{"formula": "La2O2Se", "sg": "P63/mmc", "case": "at 300 K", "xc": "DFT-r2SCAN", "cubic anharmonic force as a percentage of the harmonic force at classical thermal displacements": 15, "percentage contribution of four-phonon processes to the scattering of heat-carrying phonons": 5, "coherences' conductivity κ_C as a percentage of total lattice thermal conductivity": 2}
{"formula": "ZnAl2SnN4", "sg": "I-4", "xc": "revPBE0", "calculated direct band gap [eV]": 3.743}
{"formula": "TaNb2W2Mo", "sg": "#65", "xc": "MACE-MPA-0 (machine-learned potential)", "bulk modulus B [GPa]": 277}
{"formula": "InAlF6", "sg": "#12", "xc": "r²SCAN+rVV10", "average electron effective mass [mₑ]": 0.60}
{"formula": "CaAg2O4", "sg": "#88", "xc": "DFT-r2SCAN", "mean force-constant self-term for Ag [N/m]": 401, "mean force-constant self-term for Ca [N/m]": 96, "mean force-constant self-term for O [N/m]": 194}
{"formula": "KCuPaTe3", "sg": "#63", "xc": "r²SCAN+rVV10", "formation energy [eV per atom]": -0.97}
{"formula": "Nb4N5", "sg": "I4/m", "xc": "DFT-r2SCAN", "bulk modulus B [GPa]": 290}
{"formula": "SrY4Pd5", "sg": "#123", "xc": "DFT-r2SCAN", "bulk modulus B [GPa]": 80}
{"formula": "alpha-bismuth stannate", "sg": "#9", "xc": "r²SCAN with spin–orbit coupling", "energy separation of the spin-split valence bands [meV]": 2, "conduction-band spin splitting [meV]": 8, "spin-splitting strength α in the conduction band [eV Å]": 0.20}
{"formula": "CaAl2La", "sg": "#225", "xc": "PET-OMAD-S (machine-learned potential)", "mean atomic volume [A^3/atom]": 25.2}
{"formula": "YNbO4", "sg": "P2/c", "xc": "DFT-PBEsol", "hole effective mass m_h* harmonically averaged over directions [mₑ]": 1.718, "G_VRH [GPa]": 69.91, "VRH Young's modulus [GPa]": 183.2, "largest normal-mode wavenumber at the simulation cell's Brillouin-zone center [cm-1]": 794.6, "Hill-averaged Poisson ratio": 0.310, "longitudinal sound velocity v_l (polycrystalline) [km s⁻¹]": 6.699}
{"formula": "SrPdP", "sg": "P63/mmc", "case": "neutral Pd vacancy, Pd-rich", "xc": "DFT-r2SCAN", "ΔE_f [eV]": 1.35}